First-principles data

compound  symmetry  system  method  remark  formation energy at the VBM for charge state +2 [eV]  formation energy at the VBM for charge state 0 [eV]
Bi4In2S9  P-3c1  S vacancy, site 6f at 0.28 0 0.25, in the growth that favours it most  r²SCAN+rVV10 with HSE06 band edges  further charges may be stable  -0.84  1.07